Computed values

scandium zirconium nitride (ScZr$_2$N$_3$) [Immm, #71] by r2SCAN meta-GGA → visible light transmission (VLT) through a 10 nm film 81 %, spectral width of the hyperbolic regime 0.00 eV, average interband contribution to Im(ε) in the 800–2500 nm range 11
Li4Si2H [Cmmm] by r2SCAN meta-GGA → visible light transmission (VLT) through a 10 nm film 51 %, spectral width of the hyperbolic regime 0.99 eV, average interband contribution to Im(ε) in the 800–2500 nm range 2.0
yttrium scandium zirconium nitride (Y$_2$ScZr$_3$N$_6$) [C2/m, #12] by r2SCAN meta-GGA → visible light transmission (VLT) through a 10 nm film 90 %, spectral width of the hyperbolic regime 0.00 eV, average interband contribution to Im(ε) in the 800–2500 nm range 3.6
Ca2NiZn [R3m] by r2SCAN+rVV10 → visible light transmission (VLT) through a 10 nm film 42 %, spectral width of the hyperbolic regime 0.00 eV, average interband contribution to Im(ε) in the 800–2500 nm range 22
Y6CO5 [C2/m] by r2SCAN meta-GGA → visible light transmission (VLT) through a 10 nm film 82 %, spectral width of the hyperbolic regime 0.00 eV, average interband contribution to Im(ε) in the 800–2500 nm range 12
Au$_2$SbF$_8$ [C2/m, #12] by r2SCAN+rVV10 → visible light transmission (VLT) through a 10 nm film 94 %, spectral width of the hyperbolic regime 1.70 eV, average interband contribution to Im(ε) in the 800–2500 nm range 0.10
thallium tin chloride (TlSn$_2$Cl$_6$) [C2/m, #12] by r2SCAN+rVV10 → visible light transmission (VLT) through a 10 nm film 97 %, spectral width of the hyperbolic regime 2.03 eV, average interband contribution to Im(ε) in the 800–2500 nm range 0.05
lanthanum zinc zirconium nitride (LaZnZr$_2$N$_4$) [Cmcm, #63] by r2SCAN meta-GGA → visible light transmission (VLT) through a 10 nm film 74 %, spectral width of the hyperbolic regime 1.02 eV, average interband contribution to Im(ε) in the 800–2500 nm range 5.0